## Ca₂BiAlO₆ [P2₁/c]
DFT-r2SCAN results
ν of the strongest IR band: 406 cm^-1
intensity of the strongest IR band: 744 km/mol
total infrared absorption intensity: 8114 km/mol
max. polar LO freq.: 694 cm^-1

## stibioclaudetite (SbAsO3) [P21/c]
r2SCAN+rVV10 shifted to the HSE06 gap results
lowest photon energy with direct absorption coefficient α_dir ≥ 1 μm⁻¹: 4.61 eV
calculated onset energy in excess of the band gap Eg: 0.11 eV
lowest photon energy with direct absorption coefficient α_dir ≥ 10 μm⁻¹: 4.86 eV
direct optical absorption coefficient α at λ = 589 nm: 0.00 per μm
photovoltaic efficiency limit of a 0.5 μm film from direct optical transitions: 0.0 %